Simulation summary

compound & space group & method & optical constant k at λ = 193 nm & direction-averaged n(0) & birefringence (n$_{e}$ − n$_{o}$) \\
\hline
RbAs$_{4}$N$_{3}$O$_{6}$ & P6/mmm & SOGGA & 1.389 & 1.890 & -0.153 \\